Simulation summary

| Formula | Symmetry | System | Method | Remark | Result |
|---|---|---|---|---|---|
| glassy LaAlHfOx (La:Al:Hf = 43:37:20) | - | - | r2SCAN+rVV10 | a learned potential made the glass | k_min(300 K) in the Cahill-Pohl model 0.83 W m-1 K-1; Cahill-Pohl minimum thermal conductivity at high temperature 0.92 W m-1 K-1; vL 4.78 km/s; transverse sound velocity vt 2.43 km/s |
| Mn₂Au₄Pd₃ | C2/m, No. 12 | using the Mn₂Au₄Cu₃ cell parameters | DFT-PBEsol | - | density of states within about 0.2 eV of the Fermi energy 0.435 states/eV per atom; spin polarization ratio near the Fermi energy -37.69 %; maximum atom-resolved spin moment 3.836 Bohr magnetons |
| MgCu5 | C2/m | - | DFT-r2SCAN | - | C44 81.4 GPa; C55 44.3 GPa; C66 75.9 GPa; C15 29.5 GPa; C25 2.2 GPa; C35 -27.2 GPa |
| Nb₃CS₃ | P2₁/m, No. 11 | - | DFT-r2SCAN | - | ε2^inter(0.5 eV) 16; ε2^inter(0.75 eV) 15; ε2^inter(1 eV) 20; ε2^inter(1.25 eV) 17; ε2^inter(1.5 eV) 18; ε2^inter(2 eV) 20 |
| Ca3Rh2Au | P4/mmm | - | DFT-r2SCAN | - | closest Ca–Rh contact distance 2.93 Å; closest Ca–Au contact distance 3.11 Å |
| Sr₂NiSi₂ | C2/m, No. 12 | - | DFT-r2SCAN | - | principal component of the electric field gradient at the nickel site -1.83 ×10²¹ V/m²; electric field gradient asymmetry η at the nickel nucleus 0.17; Ni quadrupolar coupling magnitude 7.18 MHz; highest nuclear quadrupole resonance frequency of nickel 3.61 MHz |
| TiMn₂Se₆ | P-3m1, No. 164 | pressure: 1 GPa | rev-vdW-DF2 | - | mean atomic volume 19.9 A^3/atom |
| Ba₂GaTiTe₅ | Cmc2₁, No. 36 | - | r2SCAN+rVV10 | - | principal component of the electric field gradient at the gallium site -3.80 ×10²¹ V/m²; electric field gradient asymmetry η at the gallium nucleus 0.60; Ga quadrupolar coupling magnitude 15.7 MHz; highest nuclear quadrupole resonance frequency of gallium 8.32 MHz; principal component of the electric field gradient at the titanium site 5.96 ×10²¹ V/m²; electric field gradient asymmetry η at the titanium nucleus 0.20 |
| ordered Ge₀.₅Sn₀.₅O₂ | P2/c, No. 13 | - | DFT-r2SCAN | - | bulk modulus B0 228 GPa |
| Mg₃Ga₄Al₄ | Immm, No. 71 | - | DFT-r2SCAN | metallic, and in good metals electrons carry most of the heat | ratio of bulk to shear moduli (K/G) 5.43; longitudinal sound velocity vL 4.64 km/s; transverse elastic wave velocity vt 1.79 km/s; mean sound velocity vm 2.02 km/s; Debye temp. 228 K; lower limit of lattice thermal conductivity 0.65 W m-1 K-1 |
| Sc3NiIr | Pmmn | - | DFT-r2SCAN | - | average Bader charge of Sc 1.44 e; average Bader charge of Ni -1.70 e; average Bader charge of Ir -2.62 e |
| BaLaCuSeS₂ | Cmcm, No. 63 | - | r2SCAN+rVV10 and r2SCAN | - | electron–LO-phonon coupling constant αe 1.86; conduction-band polaron binding energy 51 meV; electron polaron mass 1.0 m0; hole Fröhlich parameter αh 2.22; hole polaron binding energy 61 meV; polaron-renormalised hole mass 1.6 m0 |
| Ba₂NiP | R3m, No. 160 | neutral Ni-on-P antisite, supercell of 28 atoms | DFT-r2SCAN | - | average outward movement of the atoms coordinating the defect site 0.154 Å; maximum host-atom displacement 0.154 Å |
| CdMn₂I₆ | P-31m, No. 162 | - | r2SCAN with spin-orbit coupling in second variation | - | r2SCAN orbital moment on the atom with the largest magnetic moment 0.017 Bohr magnetons |
| Ba₂InSbTe₅ | Pnma, No. 62 | - | r2SCAN+rVV10 | - | b-axis hole mass mh,b 0.32 m0; a-axis hole mass mh,a 0.57 m0; hole effective mass along c 5.1 m0 |
| Pd2ZnSi | Cmcm | - | DFT-r2SCAN | - | ε2^inter(0.5 eV) 42; ε2^inter(0.75 eV) 49; ε2^inter(1 eV) 41; ε2^inter(1.25 eV) 24; ε2^inter(1.5 eV) 19; ε2^inter(2 eV) 20 |